Computed values

Crystal, Symmetry, Method, Remark, Result
Hf2SSeTe2, Pm, PBE+D3(BJ), -, conventional cell volume 155.2 Å³; number of formula units Z 1
Ca2OSe, Cmcm, DFT (r2SCAN), -, conventional cell volume 672.0 Å³; number of formula units Z 8
Rh5B4, P63/mmc, DFT (r2SCAN), -, conventional cell volume 194.6 Å³; number of atoms in the cell 18
Lu2MgO4, Fd-3m, DFT (PBE), -, conventional cell volume (Z = 8) 776.7 Å³
WSSe, P3m1, DFT (LDA), -, conventional cell volume 54.36 Å³; number of formula units Z 1
3R-MoTe2, -, rev-vdW-DF2, -, "conventional cell volume (hexagonal axes, 9 atoms) 229.3 Å³"
PbAsO2I, Cmcm, vdW-DF3-opt1, -, conventional cell volume 410.7 Å³; number of formula units Z 4; volume per atom 20.53 Å³
HfNb6N7, R-3m, DFT (PBEsol), -, "conventional cell volume (hexagonal axes, 42 atoms) 445.4 Å³"
NaBiS2, Fd-3m, DFT (r2SCAN), -, conventional cell volume 1525 Å³; number of formula units Z 16; volume per atom 23.83 Å³
C14H12O8S4, P-1, HSE06+D3, -, conventional cell volume 437.5 Å³; number of atoms in the cell 38; volume per atom 11.51 Å³
UHfNb2C4, P2/m, DFT (r2SCAN), -, conventional cell volume 99.52 Å³; number of formula units Z 1
Sc2GeSiO7, Cm, MACE-MPA-0 (machine-learned potential), -, conventional cell volume (Z = 2) 271.7 Å³
LaCuO, P4/nmm, SevenNet-0 (machine-learned potential), -, conventional cell volume (6 atoms) 121.4 Å³
YZrCu3, Cmcm, DFT (r2SCAN), -, conventional cell volume (20 atoms) 356.2 Å³
MgSc2CSn, P4/mmm, DFT (PBEsol), -, conventional cell volume 88.39 Å³; number of atoms in the cell 5; volume per atom 17.68 Å³
Li3AgH4S4, P2, DFT (r2SCAN), -, conventional cell volume 194.6 Å³; number of atoms in the cell 12; volume per atom 16.22 Å³
Sc10Ge3Te3, P-62m, DFT (r2SCAN), -, conventional cell volume (Z = 1) 341.3 Å³
Ti2CAs, P63/mmc, SevenNet-l3i5 (machine-learned potential), doubtful: it relaxed to a cell whose proportions differ from the given one's by over 8%, conventional cell volume (Z = 2) 106.3 Å³; volume per atom 13.29 Å³
LaSnO, P4/nmm, DFT (r2SCAN), -, conventional cell volume (Z = 2) 140.8 Å³
TlCuSe, Pnma, DFT (r2SCAN), -, conventional cell volume 284.0 Å³; number of atoms in the cell 12
Pt5Cu2Sn, Pbam, DFT (r2SCAN), -, conventional cell volume (Z = 2) 240.0 Å³; volume per atom 15.00 Å³
WMoO6, P4/mmm, DFT (r2SCAN), -, conventional cell volume (8 atoms) 109.8 Å³
CaMg2Mn6P6, P-3m1, r2SCAN+rVV10, -, conventional cell volume (Z = 1) 268.8 Å³
GaAl2BAs4, R3m, GFN1-xTB (tight binding), -, "conventional cell volume (hexagonal axes, Z = 3) 482.3 Å³"